mBEEF gives OS$_2$Y$_2$ (space group Ibam) a unit cell volume (Z = 4) of 392.0 Å³.